DFT results

We ran r²SCAN with spin–orbit coupling on Ba3SrSi2 in Pmc21 (remark: The undoped crystal's own electrons and holes change the coefficient by 10 μV/K or more up to 10¹⁹ per cm³ at 600 K and up to 10²⁰ at 900 K, and the second set's often at heavier doping and lower temperature too. Those values, of which some even have their sign reversed, hang on the gap, and on giving electrons and holes the same relaxation time. r2SCAN usually makes a gap too narrow. HSE06 gives these bands a gap of 0.60 eV) and found that its undoped Seebeck coefficient at room temperature is -100 μV/K, its undoped Seebeck coefficient at 600 K is -93 μV/K and its undoped Seebeck coefficient at 900 K is -115 μV/K.
When nevskite (BiSe) in P-3m1 is calculated with r²SCAN with spin–orbit coupling (remark: The undoped crystal's own electrons and holes change the coefficient by 10 μV/K or more up to 10²⁰ per cm³ at 300 K, up to 10²⁰ at 600 K and up to 10²¹ at 900 K, and the second set's often at heavier doping and lower temperature too. Those values, of which some even have their sign reversed, hang on the overlap, and on giving electrons and holes the same relaxation time. r2SCAN can close a real gap. HSE06 gives these bands no gap), the undoped Seebeck coefficient at room temperature is -27 μV/K, the undoped Seebeck coefficient at 600 K is -40 μV/K and the undoped Seebeck coefficient at 900 K is -54 μV/K.
We ran r²SCAN with spin–orbit coupling on SrSiP2 in I-42d and found that its thermopower S (undoped, a direction, 900 K) is 43 μV/K and its intrinsic c-axis thermopower at 900 K is 414 μV/K.
We ran r²SCAN with spin–orbit coupling on TlYS2 in R-3m and found that its thermopower S (undoped, a direction, 900 K) is 223 μV/K and its intrinsic c-axis thermopower at 900 K is 556 μV/K.